Simulation summary

Formula & Symmetry & Case & Method & ρ(300 K) for 8 nm × 8 nm wire (r2SCAN, SOC-corrected where applicable) [μΩ·cm] \\
\hline
trigonal Nb₂In₁₁S₄ & P3̄m1, trigonal & spin-orbit: if heavy & r2SCAN & 35.3 \\